amorphous Si67B19Al14 oxynitride with 60% N / r2SCAN+rVV10 (remark: a learned potential made the glass) / longitudinal sound speed cL 8.48 km s⁻¹ / shear wave velocity 4.88 km s⁻¹
amorphous B55Si24Y21 oxide / r2SCAN+rVV10 (remark: a learned potential made the glass) / longitudinal sound speed cL 5.51 km s⁻¹ / shear wave velocity 3.00 km s⁻¹